Simulation summary

HSE06 gives tetragonal InS (#140) a calculated band gap of 0.7 eV. As measured, InS (orthorhombic, Pnnm) has a band gap of 2.07 eV (4.2 K).
optB88-vdW predicts that rock-salt SrS (+2.4% [111] uniaxial strain) has an electron effective mass of 0.46 m_e.